DFT results

chalcopyrite CuAlSe2 (I-42d), Cr on Cu's site
functional: HSE06
donor level (0/+1) above E_v: 0.79 eV
donor level (0/+1) below E_c: 1.49 eV

rhombohedral magnesium zinc selenide (MgZnSe2) (#160), biaxial ε_∥ = +1.5%, (0001) plane
functional: r2SCAN
energy relative to the unstrained structure: 3.655 meV per atom
average in-plane stress (σ_xx + σ_yy)/2 (tensile > 0): 1.604 GPa

MgTe (F-43m), Mg migration by the interstitial mechanism, charge: 2, path: the easiest
functional: HSE06 on a learned potential's paths
activation energy for migration: 0.78 eV

orthorhombic platinum tin telluride (PtSnTe) (#29)
functional: r²SCAN with HSE06 band edges
Fermi-level limit for hole doping measured upward from the top of the valence band: -0.36 eV
n-type pinning energy below the conduction band minimum: -0.96 eV

orthorhombic MnTi2SbO8 (#65), calculated at 600 K
functional: r²SCAN+U
median MFP of heat-carrying phonons: 6.0 nm
κ-weighted median phonon speed: 3.7 km s⁻¹
median relaxation time of heat-carrying phonons: 1.6 ps

Ca3MoO5 (P63/mmc)
functional: r2SCAN
theoretical minimum direct band gap: 0.08 eV

monoclinic intermetallic Ba3Au3Sn (#12)
functional: r2SCAN
N(E_F): 0.52 per eV per atom

monoclinic lanthanum nitride (LaN2) (#15)
functional: SevenNet-0 (machine-learned potential)
lowest ω_opt(Γ) (< 0 if imaginary): 59.84 cm⁻¹